Calculated properties

formula, space group, functional, result
intermetallic TaTi2W3, P4/mmm, DFT-HSE06, unit cell volume (Z = 1) 96.78 Å³
LuAP (LuAlO3), R3c, SevenNet-0 (machine-learned potential), "volume of the conventional unit cell (hexagonal axes, 30 atoms) 309.5 Å³"
B1 indium nitride, -, DFT-r2SCAN, unit cell volume (Z = 4) 101.4 Å³
zirconium titanium carbide ZrTiC2, P4/mmm, DFT-PBE, unit cell volume 46.78 Å³; number of atoms in the cell 4; volume per atom 11.69 Å³
copper vanadium selenide (Cu3VSe4), P-43m, r²SCAN+rVV10, volume of the unit cell 169.4 Å³; number of formula units Z 1; volume per atom 21.17 Å³
CN2RuTa2, Pm, DFT-HSE06, conventional cell volume 67.46 Å³; number of formula units Z 1; volume per atom 11.24 Å³
Au2In3P4Sb, Cm, MACE-MPA-0 (machine-learned potential), unit cell volume (20 atoms) 422.0 Å³
La2AgSn, Fm-3m, DFT-PBEsol, unit cell volume (Z = 4) 450.0 Å³
barium strontium titanium oxide Ba2SrTi3O9, P4mm, PW91, cell volume V 194.3 Å³; number of atoms in the cell 15
intermetallic LaNi2Cd4, P42/mnm, DFT-PBE, cell volume (14 atoms) 286.2 Å³
Pb2ScBiO6, Fm-3m, DFT-PBEsol, conventional cell volume (Z = 4) 562.3 Å³
Al2GaInS2SeTe, Pm, AM05, cell volume 222.2 Å³; number of formula units Z 1
strontium tin titanium oxide Sr2SnTiO6, I4/m, DFT-PBE, volume of the unit cell (20 atoms) 263.0 Å³
AgF9O2W2, P2/c, r²SCAN+rVV10, volume of the unit cell (28 atoms) 369.3 Å³; volume per atom 13.19 Å³
scandium gallium aluminum nitride ScGa2AlN4, P-42m, DFT-PBEsol, unit-cell volume 94.69 Å³; number of atoms in the cell 8; volume per atom 11.84 Å³
GeMn2Se6Ta, Pm, r²SCAN+rVV10, cell volume 1825 Å³; number of formula units Z 8
TlHTe, P-1, HSE06+D3, cell volume V (Z = 2) 184.1 Å³
KNaI2, R-3m, PET-OMat-S (machine-learned potential), cell volume (hexagonal axes) 483.4 Å³; number of atoms in the cell 12
intermetallic Sc4MgCu4Zn, P4/m, DFT-r2SCAN, cell volume (10 atoms) 170.8 Å³
cadmium lead selenide CdPb3Se4, I-42m, optB88-vdW, unit cell volume 610.8 Å³; number of formula units Z 2
zirconium titanium selenide ZrTiSe4, I-4m2, PET-MAD-S 1.6 (machine-learned potential), volume of the unit cell 291.7 Å³; number of formula units Z 2
intermetallic W3Sn, Pm-3n, DFT-r2SCAN, unit cell volume (Z = 2) 133.5 Å³
BrNaO3, P213, MACE-MPA-0 (machine-learned potential), volume of the unit cell 319.9 Å³; number of formula units Z 4
LuSiH4Cl3, R-3, r²SCAN+rVV10, volume of the unit cell (hexagonal axes) 1134 Å³; number of atoms in the cell 54
lanthanum iridium germanide LaIrGe, I41md, DFT-r2SCAN, cell volume 272.6 Å³; number of formula units Z 4; volume per atom 22.72 Å³
BrClEu2F2, P21/m, DFT-r2SCAN, unit cell volume 252.1 Å³; number of formula units Z 2
intermetallic PtMn3, Pm-3m, SevenNet-l3i5 (machine-learned potential), volume of the conventional unit cell 49.51 Å³; number of formula units Z 1; volume per atom 12.38 Å³
orthorhombic bixbyite manganese sesquioxide, -, vdW-DF3-opt2, conventional cell volume 825.6 Å³; number of formula units Z 16
manganese iron germanide Mn2FeGe3, Cmmm, DFT (LDA), cell volume 165.8 Å³; number of atoms in the cell 12
cesium gold mercury telluride CsAuHgTe2, Cmme, MACE-MPA-0 (machine-learned potential), unit cell volume (Z = 4) 794.6 Å³; volume per atom 39.73 Å³
anti-CdCl2-type caesium oxide, R-3m, r²SCAN+rVV10, "unit-cell volume (hexagonal axes, Z = 3) 287.1 Å³"
diyttrium carbide electride, -, DFT-r2SCAN, "cell volume (hexagonal axes, Z = 3) 208.5 Å³"